{"compound": "BaW2O6", "space_group": "Cmcm", "system": "temperature: 300", "method": "r2SCAN", "relative weight of four-phonon processes in the scattering of heat-conducting phonons at 300 K (r2SCAN Boltzmann transport) [%]": 5.8, "MFP below which phonons contribute 50% of κ_lat at 300 K (r²SCAN, BTE) [nm]": 19.5}
{"compound": "orthorhombic KTiSiO4F", "space_group": "Pna21, #33", "system": "temperature: 300", "method": "r2SCAN", "relative weight of four-phonon processes in the scattering of heat-conducting phonons at 300 K (r2SCAN Boltzmann transport) [%]": 12.9, "MFP below which phonons contribute 50% of κ_lat at 300 K (r²SCAN, BTE) [nm]": 19.5}